Simulation summary

| Compound | Symmetry | Theory | Result |
|---|---|---|---|
| Ba2MgGa4Sn3 | P-4m2 | DFT (r2SCAN) | energy above hull 77 meV/atom; cohesive energy 3.12 eV/atom; states at Fermi level 0.34 per eV per atom; unenhanced Sommerfeld coefficient 8.1 mJ/(mol K²); density 5.79 g/cm³; formation energy with spin-orbit coupling -0.427 eV/atom |
| Ni5Cu2Zn2 | C2/m | DFT (r2SCAN) | energy above hull 46 meV/atom; cohesive energy 3.84 eV/atom; states at Fermi level 0.77 per eV per atom; unenhanced Sommerfeld coefficient 16.29 mJ/(mol K²); density 9.13 g/cm³ |